First-principles data

[DFT (r2SCAN)] calcium actinium iridium oxide (CaAc₂IrO₆) in P2₁/c: electric field gradient (EFG) Vzz at calcium nuclei = -0.73 ×10²¹ V/m², Ca quadrupolar asymmetry parameter ηQ = 0.60, abs(CQ) for Ca = 0.723 MHz, frequency of the uppermost Ca NQR line = 0.149 MHz, electric field gradient (EFG) Vzz at actinium nuclei = -23.9 ×10²¹ V/m², Ac quadrupolar asymmetry parameter ηQ = 0.27
[DFT (r2SCAN)] SnGe4Se5 in C2/m: shear elastic modulus = 42.1 GPa, E = 101 GPa, negative ratio of transverse to axial strain = 0.20, density = 5.74 g/cc, bulk modulus (K) = 56.2 GPa, AU = 1.2